antiperovskite tetracobalt nitride
functional: PBEsol
unit cell volume: 49.43 Å³
number of atoms in the cell: 5

palladium ditelluride [No. 164]
functional: r²SCAN+SOC
volume of the conventional unit cell (Z = 1): 75.42 Å³